| crystal | space group | case | theory | remark | result |
|---|---|---|---|---|---|
| monoclinic Zr8Fe2Pd | C2/m | - | r²SCAN | - | energy of formation -0.07 eV per atom |
| monoclinic C10H10Br2N2Pd | C2/m | -3% biaxial strain in the (100) plane, other dimensions held | HSE | - | calculated band gap 3.38 eV |
| Au(100) deposited on PrOCl(001) | - | - | r2SCAN+rVV10 | - | shortest distance across 2.87 Å; interface dipole 0.617 eV |
| rhombohedral YSc5AlN7 | R3m | -2% uniaxial strain along [1-100] | r²SCAN | - | lowest optical phonon at the zone centre (negative if imaginary) 86.64 cm⁻¹ |
| cubic Cs2Po | Fm-3m | - | r2SCAN+rVV10 | - | energy above hull 25 meV/atom; cohesive energy 2.44 eV/atom; density 4.27 g/cm³; formation energy with spin-orbit coupling -1.050 eV/atom |
| trigonal LiBiMgBr6 | P-31c | - | r2SCAN+rVV10 | - | volume 28.3 Å³ per atom |
| hexagonal HfCuSn | P63mc | -1% uniaxial strain along [1-100] | GGA-PBEsol | - | lowest optical phonon at the zone centre (negative if imaginary) 92.03 cm⁻¹ |
| NaNbS2 | P-6m2 | - | GGA-PBEsol | - | calculated smallest direct gap 1.529 eV |
| hexagonal CeNiAs | P-6m2 | Sb substitutional on As (Sb_As), 1 in 8 | LDA | - | density of states within about 0.4 eV of the Fermi level 2.774 states/eV per atom; spin polarisation near the Fermi level 25.20 %; net spin moment of the cell 2.732 μB; largest spin moment on one atom 0.294 μB |
| wolframite-type magnesium molybdate | P2/c | O vacancy (V_O), site 4g at 0.28 0.39 0.06 | r2SCAN with HSE06 band edges | further charges may be stable | unpaired electrons (charge +2) 0.00; unpaired electrons (charge +1) 1; unpaired electrons (charge 0) 0.00 |
| tetragonal Co9Ge4B2 | I-42m | - | r²SCAN | - | magnetisation 0.50 T; spin polarisation at Fermi level -14 % |
| BaY3Pt4 | Pmmn | - | GGA-PBEsol | - | density 10.60 g/cm³; energy above competing phases 44 meV/atom; states at Fermi level 0.60 per eV per atom |
| rhombohedral Sc2Ni9In | R-3m | - | r²SCAN | - | states at the Fermi level 0.82 per eV per atom |
| B3 beryllium monosulfide | - | Ge substitutional on S (Ge_S) | r2SCAN, against HSE06's band edges | - | defect's donor level, below the conduction-band bottom 2.17 eV; defect's acceptor level, above the valence-band top 2.35 eV; defect's deepest level, from the nearer band edge 1.92 eV |
| I-42d CuAlTe2(001) on P-4m2 AlInAs2(001) [zincblende (100)], fit 4 | - | - | HSE | not checked against measurements | valence offset (film less substrate) 0.57 eV; conduction offset (film less substrate) 1.27 eV |
| cubic HoHO (holmium hydride oxide) | F-43m | - | r²SCAN | - | volume 11.9 Å³ per atom |
| Ni2InAs | Pbcm | - | r²SCAN | - | colour CIELAB (L*) 79; colour CIELAB (a*) 2; colour CIELAB (b*) 6; colour CIELAB (C*) 6 |
| tetragonal Sc2RuPt | P4/mmm | - | r²SCAN | - | unscreened plasma energy of free electrons 4.76 eV; least unscreened plasma energy over polarisations 4.15 eV; lowest plasmon 11.93 eV; plasmonic quality −ε1/ε2 at 633 nm 0.32; sunlight absorbed by an opaque piece 41 %; daylight through a 10 nm film 37 % |
| monoclinic PbMgAsO4F | C2/c | on the lattice of CaMgAsO4F | B3LYP | - | calculated smallest direct gap 5.272 eV |
| tetragonal Gd2Cu | I4/mmm | - | r²SCAN | - | largest atomic moment 7.36 μB; magnetisation 2.47 T; size of the spin polarisation at Fermi level 10 %; lead of parallel spins over the best other order 31 meV per magnetic atom |
| non-crystalline La0.2Al0.2O0.6 | - | Zr substitutional on La (Zr_La), mean over sites | HSE | this method missed its lab check; a learned potential made the glass; only 2 of 6 sites gave a value | vertical level above valence band (charge +1 to 0) 5.46 eV; vertical level below conduction band (charge +1 to 0) -0.20 eV |
| rhombohedral LiNbO2 (lithium niobite) | R3m | at 300 K | r²SCAN | - | lattice thermal conductivity (a) 28 W/(m K); lattice thermal conductivity (b) 28 W/(m K); lattice thermal conductivity (c) 7.3 W/(m K) |
| tetragonal Mn2AgAu9 | P4/mmm | - | r²SCAN | - | field gradient Vzz (Mn) -0.09 ×10²¹ V/m²; quadrupole coupling size (Mn) 0.714 MHz; highest NQR line (Mn) 0.209 MHz |
| orthorhombic CS2 (carbon bisulfide) | Cmce | at 1.5 GPa | HSE06+D3 | - | lowest optical phonon at the zone centre (negative if imaginary) 40.17 cm⁻¹ |